First-principles data

According to r2SCAN, rhombohedral YMgAu₄Ga₂ (space group #166) has an unscreened plasma energy of the conduction electrons of 6.00 eV, a smallest principal value of unscreened ħω_p of 4.88 eV, an energy of the lowest plasmon mode of 12.51 eV, a quasi-static Q_LSPR (−ε1/ε2) at 633 nm of 1.3, an αs (opaque sample) of 26 % and a luminous transmittance T_lum for a 10 nm thin film of 33 %.
According to r2SCAN, orthorhombic ZrSnSe₃ (space group #62) has a density ρ of 5.23 g/cm3, a formation energy ΔEcp relative to the most competing phases of -8 meV/atom and a cohesive energy (E_coh) of 4.44 eV atom⁻¹.
According to r2SCAN, orthorhombic BaZn₂Si₂O₇ (space group #63) has an average phonon frequency of the Ba atoms of 91 cm^-1, an average phonon frequency of the Zn atoms of 187 cm^-1, an average phonon frequency of the Si atoms of 587 cm^-1 and an average phonon frequency of the O atoms of 486 cm^-1.
According to r2SCAN, orthorhombic Sc₆RuPd₅ (space group #65) has a G-modulus of 38.6 GPa, a modulus of elasticity in tension of 105 GPa, a ν of 0.36, a density ρ of 7.12 g/cm3, a bulk modulus B of 127 GPa and a universal anisotropy of 0.35.
According to r2SCAN, CrS2 (space group Fd-3m) has a local magnetic moment on Cr of 2.45 μ_B and a local magnetic moment on S of -0.24 μ_B.
According to HSE06, V 2p3/2 core-level photoemission in monoclinic Ba₃V₄O₁₃ (space group #15) has a binding energy relative to the valence band maximum of 513.96 eV.
According to r2SCAN, kalsilite (KAlSiO₄) (space group #173) (remark: signs depend on the cell's orientation) has an electrooptic constant r33 of -0.88 pm/V, an electrooptic constant r41 of 0.22 pm/V, an electrooptic constant r13 of 0.03 pm/V and an electrooptic constant r51 of -0.02 pm/V.
According to HSE06, C on O's site in amorphous SiO2 (mean over sites) (remark: this method failed its lab check; a learned potential made the glass; HSE06 spreads holes too much in silica) has an E(+/2+) - E_VBM of 1.22 eV, an E_CBM - E(+/2+) of 6.28 eV, an E(0/+) - E_VBM of 2.50 eV, an E_CBM - E(0/+) of 4.99 eV, an E(-/0) - E_VBM of 5.18 eV and an E_CBM - E(-/0) of 2.31 eV.
According to r2SCAN, trigonal Pd₉InSb₂ (space group #164) has a cell parameter a of 5.673 Å, a c of 6.933 Å, a density ρ of 11.31 g/cm3, an average nearest-neighbor distance of 2.826 Å, a shortest Sb–neighbor distance in the first coordination shell of 2.817 Å and a longest Sb–X distance (X = first-shell neighbor) of 2.848 Å.
At the r2SCAN level, orthorhombic CaMg₄Cu₂ (space group #65) shows an interband contribution to ε2 at 3 eV of 5.9 and an interband contribution to ε2 at 5 eV of 1.6.
According to HSE06, rhombohedral AcAgTeSe (space group #166) has a calculated lowest direct bandgap of 2.04 eV, a bandgap calculated with spin–orbit coupling (SOC) of 1.75 eV and a calculated direct band gap with SOC of 1.78 eV.
According to r²SCAN with spin–orbit coupling, PrBi2O4Br (space group P4/mmm) has an equilibrium electron-hole pair density of the undoped crystal at 900 K of 1e+16 cm⁻³.